Simulation summary

| crystal | space group | theory | result |
|---|---|---|---|
| CaVN$_{2}$ (calcium vanadium nitride) | P4/nmm | DFT (r2SCAN) | unit-cell volume (8 atoms) 102.7 Å³; volume per atom 12.84 Å³ |
| C$_{12}$F$_{8}$N$_{4}$S$_{2}$ | C2/m | rVV10 | unit-cell volume 657.3 Å³; number of formula units Z 2; volume per atom 12.64 Å³ |
| YSc$_{3}$AlInN$_{6}$ | Pmm2 | MACE-MPA-0 (machine-learned potential) | unit-cell volume (12 atoms) 141.9 Å³ |
| Ba4Zr2SnPbO12 | I4/mmm | DFT (r2SCAN) | unit-cell volume 594.9 Å³; number of atoms in the cell 40 |
| CrRu$_{3}$Al$_{2}$ intermetallic | Cmmm | DFT-PBEsol | unit-cell volume (24 atoms) 309.9 Å³ |
| Sr$_{2}$Cd$_{2}$As$_{2}$S | R-3m | r²SCAN+rVV10 | unit-cell volume (hexagonal axes) 546.0 Å³; number of atoms in the cell 21 |
| RbH2I3 | P-1 | r²SCAN+rVV10 | unit-cell volume 432.5 Å³; number of formula units Z 2; volume per atom 36.04 Å³ |
| rock salt ytterbium monoselenide | Fm-3m | DFT-PBE | unit-cell volume (8 atoms) 200.9 Å³; volume per atom 25.11 Å³ |
| V2CrIr5 | Pbam | DFT (r2SCAN) | unit-cell volume 220.3 Å³; number of atoms in the cell 16 |
| ScZrCu$_{6}$ intermetallic | P4/mmm | PET-OMat-S (machine-learned potential) | unit-cell volume (8 atoms) 119.6 Å³ |
| TaNbS$_{4}$ (tantalum niobium sulfide) | P-3m1 | HSE06+D3(BJ) | unit-cell volume 214.5 Å³; number of formula units Z 2 |
| CeOs$_{4}$B$_{4}$ (cerium osmium boride) | P4$_{2}$/n | DFT (r2SCAN) | unit-cell volume (18 atoms) 227.9 Å³ |
| Ag$_{8}$Ga$_{7}$MoTe$_{4}$S$_{12}$ | P1 | DFT (r2SCAN) | unit-cell volume (Z = 1) 755.8 Å³ |
| Na$_{2}$LuBiTe$_{4}$ (sodium lutetium bismuth telluride) | P2/m | r²SCAN+rVV10 | unit-cell volume (Z = 1) 249.8 Å³ |
| IrPO$_{4}$ | I4$_{1}$md | rMS-RPBEl | unit-cell volume 232.5 Å³; number of atoms in the cell 24 |
| LiAgO (lithium silver oxide) | I4/mmm | DFT (r2SCAN) | unit-cell volume (Z = 8) 316.3 Å³ |
| Mg2In2Se5 | Pm | r²SCAN+rVV10 | unit-cell volume 462.1 Å³; number of atoms in the cell 18 |
| Y$_{2}$Te$_{2}$S | R-3m | DFT (LDA) | unit-cell volume (hexagonal axes, Z = 3) 419.8 Å³ |
| PuCoSn intermetallic | P-62m | DFT (r2SCAN) | unit-cell volume (Z = 3) 181.6 Å³ |
| Ba$_{2}$YInTe$_{5}$ (barium yttrium indium telluride) | Cmc2$_{1}$ | revPBE | unit-cell volume (Z = 4) 1398 Å³ |
| Rh2Au4In7Sn | Pm | hybrid DFT (HSE06) | unit-cell volume (14 atoms) 310.5 Å³ |
| Y$_{2}$Pt$_{3}$PdAl$_{2}$ intermetallic | P3m1 | vdW-DF2 | unit-cell volume 162.9 Å³; number of formula units Z 1 |
| Cr3Si-type Mo$_{3}$Al | - | PET-OMat (a learned potential that was trained on PBE), at its own relaxed structure and not DFT's | unit-cell volume (8 atoms) 122.0 Å³ |
| cobalt(II) telluride | P6$_{3}$/mmc | DFT-PBEsol | unit-cell volume 66.84 Å³; number of formula units Z 2 |
| grumiplucite (HgBi$_{2}$S$_{4}$) | - | hybrid DFT (HSE06) | unit-cell volume 743.4 Å³; number of atoms in the cell 28; volume per atom 26.55 Å³ |
| TaCuZn$_{2}$ intermetallic | P4/mmm | HISS | unit-cell volume (4 atoms) 57.48 Å³ |
| PtCu | P4/mmm | PET-MAD-S 1.6 (machine-learned potential) | unit-cell volume (2 atoms) 27.00 Å³ |
| Cu$_{2}$CdSiS$_{4}$ | I-42m | DFT-PBEsol | unit-cell volume (16 atoms) 298.3 Å³ |
| SrSc$_{2}$FeO$_{6}$ (strontium scandium iron oxide) | R-3 | DFT (r2SCAN) | unit-cell volume (hexagonal axes, 30 atoms) 375.8 Å³ |
| YIr3 | P63/mmc | DFT (r2SCAN) | unit-cell volume 841.0 Å³; number of formula units Z 12 |
| ordered Hg$_{0.5}$Zn$_{0.5}$Se | C2/c | DFT (r2SCAN) | unit-cell volume (16 atoms) 399.0 Å³ |
| RbScF$_{4}$ (rubidium scandium fluoride) | Cmcm | r²SCAN+rVV10 | unit-cell volume 417.1 Å³; number of atoms in the cell 24; volume per atom 17.38 Å³ |